Simulation summary

- MgOsF6 [R-3, no. 148], 189Os Mössbauer parameters: r2SCAN meta-GGA Os isomer shift relative to a ¹⁸⁹Ir source 1.66 mm/s
- Rb2K2OsO4 [C2/m, no. 12], 189Os Mössbauer parameters: r2SCAN meta-GGA Os isomer shift relative to a ¹⁸⁹Ir source -1.99 mm/s
- FrOsF6 [R-3m], 189Os Mössbauer spectrum: r2SCAN meta-GGA Os isomer shift relative to a ¹⁸⁹Ir source 0.20 mm/s